When Y₃Mg₃Ag₂Zn in P-62m, no. 189 is calculated with r2SCAN meta-GGA, the V/N is 23.2 Å^3/atom.
We ran r2SCAN meta-GGA on SrNi₄C₂ in Cmmm, no. 65 and found that its V/N is 12.2 Å^3/atom.